Crystal, Symmetry, Case, Theory, Remark, Result
Ag2InGaTe4, I-42m, -, r²SCAN+rVV10, -, stiffness coefficient c11 58.4 GPa; stiffness coefficient c12 41.9 GPa; stiffness coefficient c13 40.8 GPa; stiffness coefficient c33 61.6 GPa; stiffness coefficient c44 19.6 GPa; stiffness coefficient c66 22.4 GPa
monoclinic NiSc3Y3, "C2/m, monoclinic", -, DFT-r2SCAN, -, electron count per formula unit in the interstitial region 0.20
rhombohedral Ni2O8SrV2, "R-3, rhombohedral", -, r²SCAN+U, without LO-TO splitting, ω_max(Γ) 957 1/cm
rhombohedral Ca5Ga7Rh12, "R-3m, rhombohedral", -, DFT-r2SCAN, -, optical absorption per unit volume of a small spherical particle in water between 400 and 700 nm 23 μm²/μm³; optical absorption per unit volume of a small spherical particle in water between 700 and 1350 nm 4.6 μm²/μm³
zirconia/crystalline W3VC4 interface, -, -, r²SCAN with HSE06 band edges, a learned potential made the glass; doubtful, p-type Schottky barrier 3.848 eV
monoclinic Cd2OS, "Cm, monoclinic", -, HSE06 + SOC, -, ratio of electrical conductivity to relaxation time at 900 K without doping 0.0055 ×10¹⁸ per Ω m s
monoclinic BaSe12Sr3Zr4, "Pm, monoclinic", -, r²SCAN+rVV10, -, electron effective mass m* 0.63 mₑ
monoclinic C5H11N3S, "P2_1/c, monoclinic", -, DFT-HSE06, -, calculated direct band gap 4.00 eV; calculated electronic band gap Eg with SOC included 4.00 eV
monoclinic Bi2PdPtSb2, "P2_1, monoclinic", -, DFT-r2SCAN, -, calculated electronic band gap 0.00 eV
tetragonal As3Ba2InPt4, "P-4m2, tetragonal", -, DFT-r2SCAN, -, density of states at the Fermi level with spin-orbit coupling 0.56 per eV per atom
tetragonal AmCu2NbO8Ra2, "P4/mmm, tetragonal", -, DFT-r2SCAN, -, total magnetic moment per atom 0.00 μ_B/atom
Cs3BaPb2Po(CO3)2F3, P3m1, -, PBE0, -, ΔHf -2.01 eV/atom
cubic InO6Sc3, "Ia-3, cubic", -, DFT-r2SCAN, -, volume 12.2 A^3/atom
triclinic S4Se4Sn2WZr, "P-1, triclinic", -, DFT-PBEsol, -, bulk modulus B0 32 GPa
Mn2FeGa3, Cmce, -, DFT-r2SCAN, -, ρ_calc 7.58 g/cm³; formation energy with respect to competing phases 6 meV/atom; crystal binding energy relative to isolated atoms 3.47 eV/atom; Fermi-level density of states 0.28 per eV per atom
triclinic C20H32Cl2MnN4O12, "P-1, triclinic", -, r²SCAN+rVV10 shifted to the HSE06 gap, -, refractive index for 589 nm light polarised parallel to the a-axis 1.52; 589 nm refractive index for polarization 30° off the c-axis 1.74; 589 nm refractive index along an indicatrix axis inclined at 22° to b 2.24
orthorhombic lead hexafluorozirconate, "Cmme, orthorhombic", electron carriers, HSE06 + SOC, -, thermoelectric power (TEP) at 600 K with doping of 1e+18 per cubic centimetre -768 μV/K; thermoelectric power (TEP) at 600 K with doping of 1e+19 per cubic centimetre -570 μV/K; thermoelectric power (TEP) at 600 K with doping of 1e+20 per cubic centimetre -371 μV/K; thermoelectric power (TEP) at 600 K with doping of 1e+21 per cubic centimetre -172 μV/K
cubic Cl6Hg2KU, "Fm-3m, cubic", -, r²SCAN+U, -, magnetic moment on the uranium atom 1.12 μB; magnetic moment on the chlorine atom -0.04 μB
rhombohedral LiO6SbSr3, "R-3c, rhombohedral", -, DFT-r2SCAN, -, bulk modulus B0 99 GPa
orthorhombic C3H7MnNO7, "P2_12_12_1, orthorhombic", -, r²SCAN+U+rVV10 shifted to the HSE06 gap, -, "refractive index for 589 nm light polarised parallel to the a-axis 1.58; n (E ∥ b, λ = 589 nm) 1.57; refractive index along the c axis at 589 nm 1.53"
rhombohedral CaCoGa2, "R-3m, rhombohedral", -, DFT-r2SCAN, -, average Bader charge of Ca 1.39 e; average Bader charge of Co -0.66 e; average Bader charge of Ga -0.36 e
tetragonal InPd3Y2, "P4/mmm, tetragonal", -, DFT-PBEsol, "doubtful: the k-mesh, or the interpolation on it, may be too coarse", N(E) within ~0.2 eV of EF 0.537 states/eV per atom
F as an interstitial at the interface of C54-TiSi2(111) on Si(001), -, 1.12×10¹⁴ per cm², DFT-r2SCAN, another sort of site lies lower; an idealized interface; this method failed its lab check, "energy difference, interstitial in the Si interior minus principal interface site 1.99 eV; ΔE (interface interstitial minus main interface site) 0.00 eV; interstitial site energy in the bulk-like region of C54-TiSi2 with respect to the main interface site 3.25 eV; ΔE(X_Si, bulk C54-TiSi2), referenced to the main interface site 2.70 eV"
orthorhombic AgGaMgSe3, "C222, orthorhombic", -, an optimally tuned hybrid with spin-orbit coupling, -, calculated electronic band gap 2.03 eV